[r2SCAN with HSE06 band edges] HfO2 (Pca21), As on O's site, site 4a at 0.13 0.43 0.36 (remark: further charges may be stable): emission width at 300 K (hole capture at charge -1) = 0.60 eV